Calculated properties

When K2NiSb2 (space group #63) is calculated with r2SCAN+rVV10, the cell volume V (Z = 4) is 607.0 Å³ and the volume per atom is 30.35 Å³.